First-principles data

## tetragonal LuMn2Ge2 (I4/mmm, No. 139)
DFT-r2SCAN results
volume of the unit cell (10 atoms): 172.5 Å³

## orthorhombic Mg2ZnO3 (Cmc2_1, No. 36)
HSEsol results
volume of the unit cell: 278.2 Å³
number of atoms in the cell: 24

## B2 CuPd
SCAN results
volume of the unit cell: 26.08 Å³
number of formula units Z: 1
volume per atom: 13.04 Å³

## orthorhombic Nb2Pt3S8 (Pbam, No. 55)
DFT-r2SCAN results
volume of the unit cell: 536.9 Å³
number of atoms in the cell: 26

## orthorhombic LaAsF (Cmce, No. 64)
DFT-r2SCAN results
volume of the unit cell: 522.0 Å³
number of atoms in the cell: 24

## cubic CoNiSi (F-43m, No. 216)
DFT-PBEsol results
volume of the unit cell: 148.7 Å³
number of formula units Z: 4
volume per atom: 12.39 Å³

## tetragonal CeRh2P2 (P4/nmm, No. 129)
DFT-r2SCAN results
volume of the unit cell (Z = 2): 164.6 Å³

## rhombohedral GaAlBi2 (R3m, No. 160)
DFT-r2SCAN results
volume of the unit cell (hexagonal axes): 386.2 Å³
number of formula units Z: 3

## tetragonal Zn2InPN4 (I-4, No. 82)
HSEsol results
volume of the unit cell: 180.7 Å³
number of atoms in the cell: 16

## rhombohedral CsSbTe2 (R3m, No. 160)
r2SCAN+rVV10 results
volume of the unit cell (hexagonal axes): 466.3 Å³
number of atoms in the cell: 12

## cubic Ni3SbH (Pm-3m, No. 221)
DFT-r2SCAN results
volume of the unit cell: 52.50 Å³
number of formula units Z: 1

## cubic VN
RPBE results
volume of the unit cell (Z = 4): 71.60 Å³

## triclinic Lu7HfW11SbO48 (P1, No. 1)
DFT-r2SCAN results
volume of the unit cell: 1354 Å³
number of atoms in the cell: 68

## tetragonal Al4AsSb3 (I-42m, No. 121)
CAM-B3LYP results
volume of the unit cell: 441.2 Å³
number of formula units Z: 2

## tetragonal Ni5Pt4 (I4/mmm, No. 139)
r2SCAN+rVV10 results
volume of the unit cell: 229.0 Å³
number of atoms in the cell: 18

## cubic Ti3In (Pm-3m, No. 221)
DFT-r2SCAN results
volume of the unit cell (Z = 1): 71.66 Å³

## Te (Pm-3m)
PBE+D3 results
volume of the unit cell (1 atom): 32.10 Å³

## Ba2Lu2O5 (P4/mmm)
DFT-r2SCAN results
volume of the unit cell (9 atoms): 154.5 Å³
volume per atom: 17.17 Å³

## monoclinic Na3BiO4 (P2/c, No. 13)
DFT-r2SCAN results
volume of the unit cell (Z = 2): 207.4 Å³

## beta-MoGe2 (I4/mmm)
SevenNet-l3i5 (machine-learned potential) results
volume of the unit cell (6 atoms): 92.56 Å³

## NaVMoO6 (Cm)
DFT-r2SCAN results
volume of the unit cell: 231.5 Å³
number of formula units Z: 2
volume per atom: 12.86 Å³

## trigonal Sn9Si7 (P3m1, No. 156)
GFN1-xTB (tight binding) results
volume of the unit cell: 451.1 Å³
number of atoms in the cell: 16

## trigonal Cd3SSe2 (P-3m1, No. 164)
DFT-PBEsol results
volume of the unit cell (Z = 1): 128.9 Å³

## hexagonal Pt (P6_3/mmc, No. 194)
EAM (force field) results
volume of the unit cell (4 atoms): 60.60 Å³